Calculated properties

1. Bi2Sn2S5 (space group Pnma): r2SCAN+rVV10 magnetic moment 0.00 μB/formula unit
2. BiBrMgO₂ (space group Cmcm): hybrid DFT (HSE06) magnetic moment 0.00 μB/formula unit